Simulation summary

At the r²SCAN+rVV10 level, NaBiO2 [R-3m, rhombohedral] shows a net magnetic moment of 0.00 μB/atom.

According to r²SCAN+U, PuTa4O11 [P6322, hexagonal] has a states at the Fermi level of 0.27 per eV per atom.

Measurements on MgGa (I41/a) find a formation enthalpy of -0.1092 eV/atom (derived from measured fusion and liquid mixing enthalpies, fusion and mixing calorimetry). At the r2SCAN level, MgGa [Pmma, orthorhombic] shows a formation energy of -0.12 eV/atom.

According to r2SCAN, Na3Ba3As2Bi [P-62m] has a formation energy of -1.04 eV/atom.

At the r²SCAN+rVV10 shifted to the HSE06 gap level, V2Te9 [C2/c] shows a refractive index at 589 nm (at 38° from a) of 3.80, a refractive index at 589 nm (at 41° from c) of 4.12 and a refractive index at 589 nm (along b) of 3.96.

At the r2SCAN level, MnNi2 [I41/amd, tetragonal] shows a states at the Fermi level per eV per atom of its element (Mn 3d) of 0.23 and a states at the Fermi level per eV per atom of its element (Ni 3d) of 0.51.

According to HSE06, V on Zn's site in CdZnSe2 [Cm] (site 2a at 0.49 0 0.48) has a transition level above valence band (+1/0) of 1.16 eV and a transition level below conduction band (+1/0) of 0.69 eV.

According to MACE-MPA-0+D3(BJ) (machine-learned potential), BaPbI [R-3m] (+3% uniaxial strain along [11-20], other dimensions held) has a lowest optical phonon at the zone centre (negative if imaginary) of 32.72 cm⁻¹.

At the r2SCAN level, Ce2CmO6 [P-3m1, trigonal] shows a mean Bader basin volume (Ce) of 14.9 Å³, a mean Bader basin volume (Cm) of 15.0 Å³ and a mean Bader basin volume (O) of 12.5 Å³.

At the MACE-MPA-0 (machine-learned potential) level, Zn2Sb [P63/mmc, hexagonal] shows a volume of 21.1 Å³/atom.

At the HSE06 level, CsLaS2 [R-3m, rhombohedral] shows a computed band gap of 3.32 eV.

At the r²SCAN on a learned potential's paths level, oxygen diffusing interstitially in Cs2UO4 [I4/mmm, tetragonal] (path: the easiest that leads in all three directions) shows a migration barrier in all three directions of 2.38 eV.

According to r²SCAN + spin-orbit coupling, valence-band holes in montroydite (HgO) [Pnma, orthorhombic] has a Seebeck coefficient at 600 K (doping 1e+18 per cm³) of 760 μV/K, a Seebeck coefficient at 600 K (doping 1e+19 per cm³) of 562 μV/K, a Seebeck coefficient at 600 K (doping 1e+20 per cm³) of 366 μV/K and a Seebeck coefficient at 600 K (doping 1e+21 per cm³) of 181 μV/K.

According to LDA, Ba2Zn2AsSbF2 [P4mm, tetragonal] (remark: without LO-TO splitting) has a highest zone-center phonon frequency of 276 cm-1.

According to HSE06, SrCeGe2O7 [C2, monoclinic] has a computed least direct gap of 4.09 eV and a computed band gap with spin-orbit coupling of 4.00 eV.

At the r2SCAN level, LaPt2Al4Si [P4/nmm, tetragonal] shows a computed band gap of 0.00 eV.